At the r²SCAN level, Ca3Au2Si4 (C2/m) shows an absorptive part of the interband relative permittivity at 0.5 eV of 25, an absorptive part of the interband relative permittivity at 0.75 eV of 22, an absorptive part of the interband relative permittivity at 1 eV of 15, an absorptive part of the interband relative permittivity at 1.25 eV of 11, an absorptive part of the interband relative permittivity at 1.5 eV of 7.8 and an absorptive part of the interband relative permittivity at 2 eV of 13.
According to r²SCAN, Ta5Ga3B (P6_3/mcm) has a Ga-site Vzz of -7.49 ×10²¹ V/m², an asymmetry parameter of the electric field gradient at Ga of 0.72, an unsigned quadrupole coupling constant (QCC) of Ga of 30.9 MHz, a highest Ga NQR frequency of 16.7 MHz, a B-site Vzz of 0.58 ×10²¹ V/m² and an asymmetry parameter of the electric field gradient at B of 0.00.
At the r²SCAN level, Li5TcO5 (C2/m) shows an energy offset ΔE to the next same-spin valence band of 0.11 eV.
According to vdW-DF2, TiCu2Al (Fm-3m) (+1.5% uniaxial strain along [110]) has a frequency of the lowest Γ-point optical mode (negative values denote imaginary frequencies) of 128.7 1/cm.